First-principles data

hexagonal K2CaCu3Sb3 (potassium calcium copper antimonide) [P6_3/mcm]; r²SCAN; ω_p,min over all directions: 0.25 eV; highest Drude plasma frequency along any direction: 4.66 eV; √⟨v_F²⟩: 7.07 10⁵ m/s; resistivity–mean free path product: 26.7 10⁻¹⁶ Ω m²; resistivity–mean free path product along the most favorable axis: 17.8 10⁻¹⁶ Ω m²; majority-minus-minority spin polarisation of the current: 0.0 %
cubic intermetallic Rh4Cd3Sn [Im-3m]; r²SCAN; ω_p,min over all directions: 4.60 eV; highest Drude plasma frequency along any direction: 4.60 eV; √⟨v_F²⟩: 5.78 10⁵ m/s; resistivity–mean free path product: 14.8 10⁻¹⁶ Ω m²; resistivity–mean free path product along the most favorable axis: 14.8 10⁻¹⁶ Ω m²; ρλ figure of merit along the least favorable axis: 14.8 10⁻¹⁶ Ω m²
hexagonal intermetallic LaRh3Ga2 [P6/mmm]; GGA-PBE; ω_p,min over all directions: 3.30 eV; highest Drude plasma frequency along any direction: 7.43 eV; √⟨v_F²⟩: 5.33 10⁵ m/s; resistivity–mean free path product: 11.6 10⁻¹⁶ Ω m²; resistivity–mean free path product along the most favorable axis: 5.8 10⁻¹⁶ Ω m²; ρλ figure of merit along the least favorable axis: 23.2 10⁻¹⁶ Ω m²
cubic NaReO3 (sodium rhenium oxide) [Pm-3m]; GGA-PBEsol; ω_p,min over all directions: 6.15 eV; highest Drude plasma frequency along any direction: 6.15 eV; √⟨v_F²⟩: 7.41 10⁵ m/s; resistivity–mean free path product: 9.6 10⁻¹⁶ Ω m²; resistivity–mean free path product along the most favorable axis: 9.6 10⁻¹⁶ Ω m²; ρλ figure of merit along the least favorable axis: 9.6 10⁻¹⁶ Ω m²
tetragonal LiCu3S (lithium copper sulfide) [P4/nmm]; GGA-PBEsol; ω_p,min over all directions: 0.61 eV; highest Drude plasma frequency along any direction: 3.45 eV; √⟨v_F²⟩: 5.13 10⁵ m/s; resistivity–mean free path product: 35.0 10⁻¹⁶ Ω m²; resistivity–mean free path product along the most favorable axis: 24.0 10⁻¹⁶ Ω m²; ρλ figure of merit along the least favorable axis: 400.6 10⁻¹⁶ Ω m²
Ba4CdSn6 [P-6m2]; GGA-PBE; ω_p,min over all directions: 0.96 eV; highest Drude plasma frequency along any direction: 2.55 eV; √⟨v_F²⟩: 2.67 10⁵ m/s; resistivity–mean free path product: 53.2 10⁻¹⁶ Ω m²; resistivity–mean free path product along the most favorable axis: 24.2 10⁻¹⁶ Ω m²; ρλ figure of merit along the least favorable axis: 133.1 10⁻¹⁶ Ω m²